formula  symmetry  functional  conduction-band density-of-states effective mass [m0]  effective conduction band density of states (300 K) [cm^-3]  energy of the next conduction band above the lowest one [eV]  effective mass of a hole (m*_h) [m0]  density of states effective mass of holes [m0]  effective valence band density of states (300 K) [cm^-3]
H₂O (water)  C222₁  r2SCAN+rVV10  0.56  1e+19  2.88  4.5  4.9  2.8e+20